DFT results

Calculations on MnGa<sub>2</sub>Br<sub>2</sub>Cl<sub>6</sub> in C2/m with HSE06 hybrid DFT yield a largest magnitude of the magnetisation integrated over one Mn-centred atomic sphere of 4.51 μB.